DFT results

## Ga2SiSe (space group I-42d), (110) surface, 4.0 Å film
r²SCAN results
surface EA: 3.85 eV

## Zr3SeTe5 (space group P3m1)
mBEEF results
remark: doubtful: it includes the strain energy of another functional's geometry
heat of formation: -1.04 eV/atom

## Ti6O11 (space group P-1)
HSE06 results
calculated E_g^dir: 0.95 eV

## 1T-HfSe2 (space group P-3m1), interstitial Li, in the growth that favours it most
r²SCAN+rVV10 with HSE06 band edges results
E_f(q = +1, E_F = E_VBM): -1.04 eV
E_f(q = 0, E_F = E_VBM): 0.10 eV

## VNi15In4 (space group P4/mmm)
r²SCAN results
net spin moment: 0.13 Bohr magnetons per atom

## melt-quenched amorphous hafnium zirconium lanthanum oxynitride (Zr/(Hf+Zr+La) = 0.36, La/(Hf+Zr+La) = 0.25, N/(N+O) = 0.06)
r²SCAN+rVV10 results
remark: a learned potential made the glass
average Born effective charge of Hf: 4.88 e
average Born effective charge of La: 4.29 e
average Born effective charge of N: -3.10 e
average Born effective charge of O: -2.59 e
average Born effective charge of Zr: 5.00 e

## Nd3MnGaS7 (space group P6_3)
r²SCAN and HSE06 results
max. polar LO freq.: 396 1/cm

## BaMoRuP2 (space group I-4m2)
r²SCAN results
unscreened plasma frequency: 3.20 eV
rms electron group velocity at E_F: 3.71 ×10⁵ m/s
resistivity–mean free path product (ρλ): 19.0 ×10⁻¹⁶ Ω m²
ħω_p,min: 0.79 eV
largest intraband plasma frequency: 3.88 eV
resistivity × MFP along the best axis: 13.0 ×10⁻¹⁶ Ω m²